Calculated properties

r²SCAN+rVV10 predicts that ZnBa₃Te₂S₃ in P6₃/m has a magnetic moment of 0.00 μB/formula unit.

N12 gives Al₂CoPd₂MnTi₂ in P4̄m2 (remark: doubtful) a total spin moment per formula unit of 0.30 μB.

PBEsol predicts that CuNiS2 in R3m has a magnetic moment of 0.00 μB per formula unit.

r2SCAN gives HfMn in Pm-3m a total magnetic moment of 2.4 μB per formula unit.

PBE gives ZnPtMn₂ in P4/mmm a total spin moment per formula unit of 0.00 μB.

WC predicts that FeTiBi₂O₆ in Amm2 (remark: another spin order may be lower) has a net magnetic moment of 4.00 μB/formula unit.

HSE06 predicts that Ni₃Ir in Imm2 (remark: doubtful: the cells may be in different spin or electronic states, so their differences needn't come from the stated change) has a magnetic moment of 2.49 μB per formula unit.

r²SCAN+U+rVV10 gives Ag2NiBr6 in P21/c a total spin moment of 0.00 μB per formula unit.

PBEsol gives post-perovskite RhCaO₃ a total spin moment of 0.96 μB/formula unit.

r²SCAN+rVV10 gives VSiO₃ in C2/c a total magnetic moment of 0.00 μB per formula unit.

r2SCAN predicts that Gd2MoO2 in I4/mmm (remark: another spin order may be lower) has a magnetic moment per formula unit of 18.02 μB.

r2SCAN gives Ni₈Ca₃LiO₁₆ in P1 a net moment per formula unit of 7.0 μB.